With DFT (PBEsol), we obtain for SiSn in P6_3mc, No. 186 (+1.5% biaxial strain in the (0001) plane) (remark: without LO-TO splitting) a highest Γ-point phonon frequency of 333 1/cm.